DFT results

KLiBeTe2 [#156]; SCAN0; unit cell volume 133.6 Å³; number of formula units Z 1
TiV [#11]; DFT (r2SCAN); volume of the conventional unit cell 190.4 Å³; number of atoms in the cell 12; volume per atom 15.87 Å³
Fe2BP [P21]; DFT (r2SCAN); cell volume 76.00 Å³; number of atoms in the cell 8; volume per atom 9.500 Å³
InAlSn2 [#123]; PET-OMAD-S (machine-learned potential) (remark: doubtful: it relaxed to a cell whose proportions differ from the given one's by over 8%); conventional cell volume 95.22 Å³; number of formula units Z 1
Nb3IrPt2 [#123]; DFT (LDA); unit cell volume 93.11 Å³; number of formula units Z 1; volume per atom 15.52 Å³
Na2Be2PAs [#187]; DFT (r2SCAN); unit cell volume 106.9 Å³; number of formula units Z 1
WMo [#65]; PET-MAD-S 1.6 (machine-learned potential); cell volume (12 atoms) 190.7 Å³
Ag2HfWO6 [#146]; hybrid DFT (HSE06); unit cell volume (hexagonal axes, Z = 3) 416.1 Å³